a film of AgScO<sub>2</sub> (01-12) (R-3m) on CdSe (11-20) (P6<sub>3</sub>mc) was studied in r2SCAN+rVV10, where its work of interfacial separation equals 0.477 J/m^2, its closest atomic contact across the interface equals 2.28 Å and its interface dipole equals -0.524 eV.

TbRuSi [Pnma, no. 62] was studied in DFT (r2SCAN), where its partial DOS of Tb 5d states at E<sub>F</sub> per eV and Tb atom equals 0.73, its partial DOS of Ru 4d states at E<sub>F</sub> per eV and Ru atom equals 0.81 and its partial DOS of Si 3p states at E<sub>F</sub> per eV and Si atom equals 0.50.